Calculated properties

CdCaTl4O8 (R3m) was studied in DFT-r2SCAN, where its energy above the convex hull equals 33 meV/atom, its cohesive energy equals 3.62 eV per atom, its N(E_F) equals 0.05 per eV per atom, its unrenormalized Sommerfeld coefficient γ_0 equals 1.7 mJ/(mol K²), its density equals 8.46 g/cc and its ΔE_f with SOC equals -1.146 eV per atom.